Computed values

With a search for hops corrected in HSE06 (with a learned potential, which alone relaxed some or all structures), we obtain for Y2O4 (space group C2/m) a 3D migration barrier of interstitial H (HSE06) of 1.169 eV.